According to DFT-r2SCAN, recoil-free γ-ray resonance absorption by antimony-121 in Ni5CuSb2 (space group #139) has a Sb isomer shift relative to InSb of 2.91 mm/s, an eQV_zz(Sb) of -1.23 mm/s, a zz component of the Sb electric-field-gradient tensor in its principal axis system of 2.82 ×10²¹ V/m² and a Sb quadrupolar asymmetry parameter ηQ of 0.83.
According to DFT-r2SCAN, the 121Sb Mössbauer spectrum of K2NaSbF6 (space group P21/c) has a Sb isomer shift relative to InSb of -12.46 mm/s, an eQV_zz(Sb) of -0.42 mm/s, a zz component of the Sb electric-field-gradient tensor in its principal axis system of 0.96 ×10²¹ V/m² and a Sb quadrupolar asymmetry parameter ηQ of 0.79.